Simulation summary

r2SCAN+SOC run on In2BiS4 (Imma), electron carriers (remark: The undoped crystal's own electrons and holes change the coefficient by 10 μV/K or more up to 10²¹ per cm³ at 300 K, up to 10²¹ at 600 K and up to 10²¹ at 900 K, and the second set's often at heavier doping and lower temperature too. Those values hang on the overlap, and on giving electrons and holes the same relaxation time. r2SCAN can close a real gap. HSE06 gives these bands no gap) finished: highest power factor over relaxation time (300 K) = 0.16 ×10¹⁰ W/(m K² s), highest power factor over relaxation time (600 K) = 0.67 ×10¹⁰ W/(m K² s), highest power factor over relaxation time (900 K) = 1.6 ×10¹⁰ W/(m K² s)
r2SCAN+rVV10 run on Ca3Pt2Bi3 (Cmcm) finished: nearest neighbours (Pt–Bi) = 2.73 Å, nearest neighbours (Ca–Pt) = 3.12 Å
r2SCAN run on Yb(SeO3)Cl (Pnma), at 300 K finished: lattice thermal conductivity within one 100 nm grain (a) = 0.80 W/(m K), lattice thermal conductivity within one 100 nm grain (b) = 2.3 W/(m K), lattice thermal conductivity within one 100 nm grain (c) = 1.4 W/(m K)
r2SCAN+rVV10 run on Gd3BiO3 (20-1) (C2/m) with an YGa2 (11-20) (P6/mmm) overlayer (remark: this method failed a lab check: work of separation) finished: work of separation = 1.70 J/m²
vdW-DF2 run on Ga2Nb3Ti(010) slab (Cmmm), film thickness 13.0 Å (remark: doubtful: it includes the strain energy of another functional's geometry) finished: surface energy = 1.2 J/m²
r2SCAN run on InNiY (Pnma) finished: resistivity times mean free path along worst axis = 25.0 ×10⁻¹⁶ Ω m²
PET-OMat-S (machine-learned potential) run on InNi2Gd2 (P4/mbm) finished: volume = 21 Å³ per atom
r2SCAN+rVV10 run on BiTl4F7 (C2/m) finished: exfoliation energy without relaxing the layer = 42.3 meV/Å², layer spacing in the crystal = 5.85 Å, shortest contact between layers = 2.81 Å
r2SCAN+rVV10 run on C12H16ClN5O2S (P-1) finished: mean electron mass = 47.00 electron masses
r2SCAN+rVV10 run on MoTiS4 (R3m) finished: density of states within about 0.2 eV of the Fermi level = 0.287 states/eV per atom
r2SCAN run on Ni4Ta5P4 (I4/m) finished: shear modulus = 123 GPa, Young's modulus = 316 GPa, Poisson ratio = 0.28, density = 12.2 g/cm³, hydrostatic bulk modulus = 242 GPa, universal anisotropy index = 0.07
r2SCAN run on Cu3Ba2As4 (Ibam) finished: states at the Fermi level per eV per atom of its element (Ba 5d) = 0.12, states at the Fermi level per eV per atom of its element (Cu 3d) = 0.17, states at the Fermi level per eV per atom of its element (As 4s) = 0.019, states at the Fermi level per eV per atom of its element (As 4p) = 0.40
PBEsol+SOC run on Nb4AuIn (Cmmm) finished: plasma energy = 4.9 eV, root mean square Fermi speed = 0.52 ×10⁶ m/s, states of both spins at Fermi level = 0.60 per eV per atom, electron phonon coupling lambda = 0.44, transport electron phonon coupling = 0.45, phonon energy below which half of the transport coupling lies = 20 meV
r2SCAN run on Co2SrB2 (I4/mmm) finished: resistivity times mean free path along worst axis = 49.8 ×10⁻¹⁶ Ω m²
r2SCAN+rVV10 run on Au2BaSiTe4 (I222) finished: volume = 32 Å³ per atom
HSE06 run on CdSr4 (Pm-3m) finished: density of states within about 0.2 eV of the Fermi level = 1.368 states/eV per atom, elastic constant C11 = 13.45 GPa, elastic constant C12 = 14.29 GPa, elastic constant C44 = 3.69 GPa